Simulation summary

r2SCAN run on tetragonal Au2 Cd1 Ge1 Li4 (P-4m2) finished: formation enthalpy = -0.46 eV atom⁻¹
r2SCAN run on tetragonal Cd1 Se5 Zn4 (I-4m2) finished: effective mass of conduction electrons within the a–b plane = 0.13 mₑ, me* along c = 0.13 mₑ
r2SCAN run on orthorhombic Cu1 O4 Ru1 Zn1 (Imma) finished: formation enthalpy = -1.15 eV atom⁻¹
r2SCAN run on orthorhombic Ag10 Al2 Ca1 (Fmmm) finished: real relative permittivity (n² − k²) at 633 nm = -19, imaginary dielectric function ε2(633 nm) = 12
r2SCAN run on La2GeSi2 (C2/m) finished: unscreened intraband plasma energy = 2.57 eV, smallest eigenvalue of the unscreened plasma frequency tensor = 2.35 eV, lowest plasmon energy = 13.66 eV, localised surface plasmon Q factor (−ε1/ε2) for 633 nm light = 0.13, percentage of solar radiation absorbed by an opaque slab = 44 %, light transmittance τv of a 10 nm layer = 28 %
PET-OMAD-S (machine-learned potential) run on Heusler VFe2Ga (remark: without LO-TO splitting) finished: top zone-centre optical mode = 296 cm⁻¹
r²SCAN+rVV10 run on rhombohedral In1 S1 (R3m), self-trapped hole (STH) (remark: no self-trapped carrier was found) finished: polaron stabilization energy = 0.00 eV
r2SCAN run on tetragonal Ag1 In8 Mg2 (P4/mmm) finished: mean atoms-in-molecules (AIM) charge on Mg = 1.43 e, mean atoms-in-molecules (AIM) charge on Ag = -0.44 e, mean atoms-in-molecules (AIM) charge on In = -0.30 e